Computed values

When Pb2Cd2SeTe3 [Amm2] is calculated with GGA-PBEsol, the strong-absorption onset (α = 10 μm⁻¹) is 1.655 eV, the optical reflectivity at a wavelength of 589 nm is 37.68 %, the 589 nm refractive index is 3.635, the imaginary refractive index (589 nm) is 1.360, the 193 nm refractive index is 1.162 and the imaginary refractive index (193 nm) is 1.778. When a (011)-oriented surface of K2TeS2 [Cmc2_1] is calculated with r2SCAN+rVV10, the E_surf is 0.4 J/m^2. We ran r²SCAN on YBe2B5O11 [Pna2_1] and found that its electric field gradient V_zz at Y is -7.98 ×10²¹ V/m² and its EFG asymmetry parameter η at the Y site is 0.87. We ran r²SCAN on Al7Ti3 [C2/m] and found that its elastic stiffness constant C46 is -0.7 GPa. We ran r2SCAN+rVV10 on monoclinic SrNb2O6 (101) with an orthorhombic PdSi (011) overlayer (remark: this method failed a lab check: work of separation) and found that its work of separation per unit area is 1.47 J/m^2. When silicon-site iron (Fe_Si) (site 3 of 3) in δ-SrSiO3 (1 in every 6 substituted) is calculated with PBEsol+SOC (remark: doubtful), the calculated width of the largest electronic gap close to E_F is 1.199 eV. We ran r²SCAN on Ga4Ag4Mg5 [I4/m] and found that its volume-specific absorption cross-section σ_abs/V of a small sphere in H₂O (400–700 nm) is 7.7 μm²/μm³ and its volume-specific absorption cross-section σ_abs/V of a small sphere in H₂O (700–1350 nm) is 2.0 μm²/μm³. We ran r²SCAN on Ba2PdAg [P21/m] and found that its volume-specific absorption cross-section σ_abs/V of a small sphere in H₂O (400–700 nm) is 24 μm²/μm³ and its volume-specific absorption cross-section σ_abs/V of a small sphere in H₂O (700–1350 nm) is 9.0 μm²/μm³. We ran GW (G₀W₀@PBEsol) on a neutral selenium vacancy defect (Vac_Se) (site 2 of 3) in Mo2WS3Se3 [P3m1] (36 atoms per supercell) and found that its calculated width of the largest electronic gap close to E_F is 0.649 eV and its calculated highest occupied to lowest unoccupied eigenvalue gap is 0.649 eV. We ran r²SCAN on a neutral oxygen vacancy defect (Vac_O) in BiAlB2O6 [P-31c] and found that its vacancy-induced change in total magnetic moment is 0.00 μB. When NbHfBa2Te6 [P2_1/m] is calculated with r²SCAN, the ΔH_f is -1.2 eV per atom. We ran r2SCAN+rVV10 on Th14SbAs6O7N7 [P3] and found that its calculated bandgap energy is 0.9 eV.